formula, space group, functional, remark, TeSe2–NbSe2 mixing energy (C2/m endmembers as reference) [meV atom⁻¹]
NbTe3Se8, "C2/m, no. 12", LDA, doubtful: it includes the strain energy of another functional's geometry, 32.29